Experimentally, MnF2 (rutile, P42/mnm) has a refractive index of 1.476 (single crystal). Within HSE06+BSE, MnF2 (I4/mmm) is found to have a binding energy Eb of the lowest-energy direct exciton of 1.076 eV and a real part of the complex refractive index at 589 nm with excitonic effects of 1.558.